Task: estimate the r2SCAN+rVV10 result for W7FeSe15S (Cm).
Answer: volume of the unit cell 985.4 Å³, number of formula units Z 2 and volume per atom 20.53 Å³

Q: What does r2SCAN give for Au (Cmcm)?
A: The volume of the unit cell is 140.4 Å³ and the number of atoms in the cell is 8.

Task: estimate the PET-OMAD-S+D3(BJ) (machine-learned potential) result for Zr2BaSrO6 (P4/mmm).
Answer: volume of the unit cell 140.8 Å³, number of formula units Z 1 and volume per atom 14.08 Å³

Q: What does r2SCAN give for Rh2BaP2 (I4/mmm)?
A: The volume of the unit cell is 198.4 Å³ and the number of atoms in the cell is 10.

Q: What does r2SCAN give for Zn2SrRb2O4 (C2/m)?
A: The volume of the unit cell is 321.7 Å³, the number of atoms in the cell is 18 and the volume per atom is 17.87 Å³.

Task: estimate the r2SCAN result for MgTi2CuZn2CdSi2 (Amm2).
Answer: volume of the unit cell (18 atoms) 281.1 Å³

Task: estimate the r2SCAN+rVV10 result for W2HgMgO8 (P2).
Answer: volume of the unit cell (12 atoms) 143.8 Å³ and volume per atom 11.99 Å³

Task: estimate the PBE result for Cd2K4CS2 (P4/mmm).
Answer: volume of the unit cell (9 atoms) 252.7 Å³

Task: estimate the PBEsol result for AlIn2YO6 (R3).
Answer: volume of the unit cell (hexagonal axes, Z = 3) 358.5 Å³

Task: estimate the PET-MAD-S 1.6 (machine-learned potential) result for zinc-blende HfN.
Answer: volume of the unit cell 117.3 Å³ and number of atoms in the cell 8

Task: estimate the rev-vdW-DF2 result for CdI2-type MgI2 (P-3m1).
Answer: volume of the unit cell (3 atoms) 102.8 Å³ and volume per atom 34.27 Å³

Task: estimate the r2SCAN result for SnInCu (R3m).
Answer: volume of the unit cell (hexagonal axes) 193.4 Å³ and number of atoms in the cell 9